Crystal  Symmetry  System  Method  Result  measured
tetragonal AgAl$_3$  P4/mmm  -  DFT-r2SCAN  density of electronic states g(E) within roughly 0.2 eV on either side of the Fermi level 0.284 states/eV per atom; average band velocity magnitude at E$_F$ 11.78 10⁵ m/s; G$_{VRH}$ 47.46 GPa; isotropic Young's modulus in the Voigt–Reuss–Hill (VRH) scheme 122.5 GPa; elastic constant C$_{11}$ 186.4 GPa; elastic constant C$_{12}$ 57.14 GPa  -
tetragonal PdHf$_2$  I4/mmm  -  DFT-PBE  density of electronic states g(E) within roughly 0.2 eV on either side of the Fermi level 0.659 states/eV per atom; average band velocity magnitude at E$_F$ 4.468 10⁵ m/s  -
CaCu5-type Cu$_5$Y  P6/mmm  -  DFT-PBEsol  density of electronic states g(E) within roughly 0.2 eV on either side of the Fermi level 0.525 states/eV per atom; direction-averaged Drude plasma frequency 5.744 eV; basal-plane Drude plasma energy ħω_p 4.626 eV; bare c-axis plasma frequency ω$_p$,c 7.495 eV; orientationally averaged ρλ figure of merit 9.861 10⁻¹⁶ Ω m²; in-plane ρλ product 13.68 10⁻¹⁶ Ω m²  -
hexagonal indium(I) iodide  P6$_3$/mmc  with the lattice vectors of LaI  DFT-PBEsol  density of electronic states g(E) within roughly 0.2 eV on either side of the Fermi level 0.174 states/eV per atom; average band velocity magnitude at E$_F$ 6.113 10⁵ m/s; G$_{VRH}$ 13.54 GPa; isotropic Young's modulus in the Voigt–Reuss–Hill (VRH) scheme 35.37 GPa; elastic constant C$_{11}$ 35.69 GPa; elastic constant C$_{12}$ 21.17 GPa  -
Heusler AlNi$_2$Zr  -  with the lattice vectors of ZrNi$_2$Ga  DFT-PBEsol  density of electronic states g(E) within roughly 0.2 eV on either side of the Fermi level 0.795 states/eV per atom; average band velocity magnitude at E$_F$ 3.364 10⁵ m/s; largest local magnetic moment (spin contribution) 0.000 μB  -
tetragonal Ag$_2$BaAs$_2$  I4/mmm  -  DFT-PBE  density of electronic states g(E) within roughly 0.2 eV on either side of the Fermi level 0.379 states/eV per atom  -
cubic Laves phase Zn$_2$Zr  -  -  DFT-PBE  density of electronic states g(E) within roughly 0.2 eV on either side of the Fermi level 1.277 states/eV per atom  -
trigonal WTaN  P3m1  -  DFT-PBEsol  density of electronic states g(E) within roughly 0.2 eV on either side of the Fermi level 0.570 states/eV per atom; average band velocity magnitude at E$_F$ 6.318 10⁵ m/s; G$_{VRH}$ 105.1 GPa; isotropic Young's modulus in the Voigt–Reuss–Hill (VRH) scheme 283.8 GPa; elastic constant C$_{11}$ 444.9 GPa; elastic constant C$_{12}$ 189.4 GPa  -
O3-TiNaO$_2$  -  -  DFT-PBEsol  density of electronic states g(E) within roughly 0.2 eV on either side of the Fermi level 0.479 states/eV per atom; average band velocity magnitude at E$_F$ 3.237 10⁵ m/s; G$_{VRH}$ 87.97 GPa; isotropic Young's modulus in the Voigt–Reuss–Hill (VRH) scheme 216.7 GPa; elastic constant C$_{11}$ 291.1 GPa; elastic constant C$_{12}$ 76.75 GPa  -
TiAl3-type Ga$_3$Ta  -  -  DFT-PBE  density of electronic states g(E) within roughly 0.2 eV on either side of the Fermi level 0.218 states/eV per atom; average band velocity magnitude at E$_F$ 3.726 10⁵ m/s  -
fcc platinum  -  ε_[110] = +4.5%, uniaxial  DFT-PBEsol  density of electronic states g(E) within roughly 0.2 eV on either side of the Fermi level 1.643 states/eV per atom; average band velocity magnitude at E$_F$ 4.543 10⁵ m/s; direction-averaged Drude plasma frequency 8.975 eV; orientationally averaged ρλ figure of merit 3.637 10⁻¹⁶ Ω m²; total energy per atom referenced to zero strain 9.506 meV/atom; uniaxial stress (+ tensile, − compressive) 3.382 GPa  unstrained Pt (Fm-3m): plasma energy 6.6 eV (300 K, infrared Drude fit)
tetragonal HfF$_2$  I4/mmm  -  DFT-PBEsol  density of electronic states g(E) within roughly 0.2 eV on either side of the Fermi level 0.527 states/eV per atom; average band velocity magnitude at E$_F$ 3.817 10⁵ m/s  -